compound; symmetry; functional; result
cesium technetium oxide (Cs3TcO4); I-42m, tetragonal; SG4; cell volume V (16 atoms) 381.4 Å³
Zn3Sb2; C2/m; DFT (LDA); cell volume V (20 atoms) 463.8 Å³